[r2SCAN+rVV10] La6MnBi2 (P-62m): dNN(La–Mn) = 3.11 Å, dNN(La–Bi) = 3.40 Å
[DFT (r2SCAN)] Sr3Cu2 (R-3): smallest copper–copper separation d_min = 2.45 Å, dNN(Sr–Cu) = 3.19 Å
[r2SCAN+rVV10] ordered Sr0.5Ca0.5PbBr4 (P2/m): dNN(Ca–Br) = 2.89 Å, dNN(Pb–Br) = 3.02 Å, dNN(Sr–Br) = 3.03 Å
[DFT (r2SCAN)] Rb3Ca2PaO6 (C2/m): dNN(Pa–O) = 2.21 Å, dNN(Ca–O) = 2.41 Å, dNN(Rb–O) = 2.87 Å
[DFT (r2SCAN)] KZnIn6 (P4/mmm): smallest indium–indium separation d_min = 2.83 Å, dNN(Zn–In) = 2.90 Å, dNN(K–In) = 3.79 Å
[r2SCAN+rVV10] Ra3MnThS6 (R-3c): dNN(Mn–S) = 2.63 Å, dNN(Th–S) = 2.79 Å, dNN(Ra–S) = 3.25 Å
[DFT (r2SCAN)] Mn2Au6Zn (P42/mnm): dNN(Au–Zn) = 2.67 Å, dNN(Mn–Au) = 2.78 Å
[DFT (r2SCAN)] V3Ru3Rh2 (Pmmm): dNN(V–Ru) = 2.58 Å, smallest ruthenium–ruthenium separation d_min = 2.63 Å, dNN(V–Rh) = 2.63 Å
[DFT (r2SCAN)] fluor-topaz (Al2SiO4F2): dNN(Si–O) = 1.64 Å, dNN(Al–F) = 1.79 Å
[DFT (r2SCAN)] TiCoZn2 (Pmmn): dNN(Ti–Co) = 2.50 Å, smallest zinc–zinc separation d_min = 2.53 Å
[DFT (r2SCAN)] Na2CeNpN4 (P2/m): dNN(Np–N) = 2.06 Å, dNN(Ce–N) = 2.34 Å, dNN(Na–N) = 2.59 Å
[DFT (r2SCAN)] Pb2MgTeO6 (Fm-3m): dNN(Te–O) = 1.92 Å, dNN(Mg–O) = 2.07 Å, dNN(Pb–O) = 2.82 Å
[DFT (r2SCAN)] Y2CuGa3 (Pmm2): dNN(Cu–Ga) = 2.43 Å, smallest gallium–gallium separation d_min = 2.53 Å, dNN(Y–Ga) = 3.03 Å, dNN(Y–Cu) = 3.05 Å
[DFT (r2SCAN)] ordered Na1.5Li0.5HfO3 (C2/m): dNN(Hf–O) = 2.09 Å, dNN(Li–O) = 2.26 Å, dNN(Na–O) = 2.31 Å
[DFT (r2SCAN)] MgAl (Pmma): dNN(Mg–Al) = 2.94 Å
[DFT (r2SCAN)] MgTiRuRh (F-43m): dNN(Mg–Rh) = 2.66 Å, dNN(Mg–Ru) = 2.66 Å, dNN(Ti–Ru) = 2.66 Å